Simulation summary

orthorhombic CsErCdTe3 (Cmcm, orthorhombic), at 300 K / r2SCAN+rVV10 / lattice thermal conductivity (a): 1.6 W/(m K) / lattice thermal conductivity (b): 0.47 W/(m K) / lattice thermal conductivity (c): 1.2 W/(m K)
tetragonal LiCaSnN (I4mm, tetragonal) / r²SCAN / quadrupole coupling size (N): 2.78 MHz / highest NQR line (N): 2.08 MHz
Ge3PO4F3 (P1) / SevenNet-l3i5 (machine-learned potential) / shear modulus (Hill average): 7.19 GPa / Young's modulus (Hill average): 17.25 GPa / Poisson's ratio (Hill average): 0.199
orthorhombic MgHg2S3 (Imm2, orthorhombic), S vacancy, site 4d at 0 0.16 0.25 / r2SCAN+rVV10 with HSE06 band edges / transition level above valence band (+2/0): 0.91 eV / transition level below conduction band (+2/0): 0.62 eV